formula, theory, remark, result
rhombohedral CuAlO2(01-12)/CdTe(100) stack, r2SCAN+rVV10, -, W_sep 0.412 J m-2; shortest nearest-neighbour distance across the interface 2.39 Å; interfacial dipole energy -0.498 eV
TiSi(001)/Rh(100) stack, r2SCAN+rVV10, -, W_sep 4.65 J m-2; shortest nearest-neighbour distance across the interface 2.26 Å; contact potential difference -1.20 eV
t-ZrO2(001)/Ba2SnO4(001) stack, r2SCAN+rVV10, -, W_sep 1.09 J m-2; shortest nearest-neighbour distance across the interface 1.90 Å; interfacial dipole energy 2.53 eV
TiH2(112)/LiTaO3(11-20) stack, r2SCAN+rVV10, this method failed a lab check: work of separation, W_sep 2.10 J m-2
Fm-3m Pt(100) on Pnma CoB(210), r2SCAN+rVV10, -, W_sep 4.59 J m-2; shortest nearest-neighbour distance across the interface 2.07 Å; contact potential difference 0.418 eV
Pt(001) on In2O3(0001) (corundum structure), r2SCAN+rVV10, this method failed a lab check: a work of adhesion's change between two substrates, "W_sep 1.86 J m-2; effective work of adhesion min(W_sep, 2γ_metal) 1.86 J m-2; equilibrium contact angle 105 °"
I41md NbP(101) on R-3m CuCrO2(11-20), r2SCAN+rVV10, this method failed a lab check: work of separation, W_sep 1.74 J m-2
TiW(110) [bcc (110)]/Ca3GeO(001) stack, r2SCAN+rVV10, this method failed a lab check: work of separation, W_sep 1.46 J m-2
Na(110)/Dy(10-11) stack, r2SCAN+rVV10, -, W_sep 1.01 J m-2; shortest nearest-neighbour distance across the interface 3.49 Å; contact potential difference -0.365 eV
Ti2AlC(0001)/CuBSe2(101) stack, r2SCAN+rVV10, this method failed a lab check: work of separation, W_sep 2.84 J m-2
hexagonal NbN(10-10)/Ca2Si(100) stack, r2SCAN+rVV10, this method failed a lab check: work of separation, W_sep 1.32 J m-2
NbB2(10-11)/InSb(110) stack, r2SCAN+rVV10, this method failed a lab check: work of separation, W_sep 1.05 J m-2
Na3Sb(10-11)/monoclinic HfO2(10-1) stack, r2SCAN+rVV10, -, W_sep 0.88 J m-2; shortest nearest-neighbour distance across the interface 2.20 Å; interfacial dipole energy -0.80 eV
Pna21 BeSiN2(100) on P42/mnm TiO2(100), r2SCAN+rVV10, -, W_sep 2.43 J m-2; shortest nearest-neighbour distance across the interface 1.65 Å; interfacial dipole energy -0.48 eV
P63/mmc Hf(0001) on P63mc Al4SiC4(10-10), r2SCAN+rVV10, this method failed a lab check: work of separation, W_sep 3.37 J m-2
BaTiF6(01-12)/BaSnO3(110) stack, r2SCAN+rVV10, -, W_sep 1.57 J m-2; shortest nearest-neighbour distance across the interface 1.73 Å; interfacial dipole energy -0.759 eV